{"formula": "Cu2ZnGeSe4", "sg": "I-4", "xc": "vdW-DF3-opt2", "formation energy [eV atom⁻¹]": -0.34}
{"formula": "monoclinic Y₈TcSi₇O₂₈", "sg": "Cm, #8", "xc": "r2SCAN0", "formation energy [eV atom⁻¹]": -3.43}
{"formula": "hexagonal V₄GaC₃", "sg": "P6₃/mmc, #194", "xc": "r2SCAN meta-GGA", "formation energy [eV atom⁻¹]": -0.60}
{"formula": "MoPt3", "sg": "Pmmn", "xc": "r2SCAN meta-GGA", "formation energy [eV atom⁻¹]": -0.30}
{"formula": "GdRuO₃ perovskite", "xc": "r2SCAN meta-GGA", "formation energy [eV atom⁻¹]": -2.38}
{"formula": "tetragonal NiPd₂Pt₂", "sg": "I4/mmm, #139", "xc": "r2SCAN meta-GGA", "formation energy [eV atom⁻¹]": -0.10}
{"formula": "rhombohedral AsI₃", "sg": "R-3, #148", "measured": "formation enthalpy = -58.2 kJ/mol (D0_5, trigonal, 298 K)", "xc": "r2SCAN+rVV10", "formation energy [eV atom⁻¹]": -0.20}
{"formula": "trigonal SrCu₂PbSb₂", "sg": "P-3m1, #164", "xc": "r2SCAN meta-GGA", "formation energy [eV atom⁻¹]": -0.39}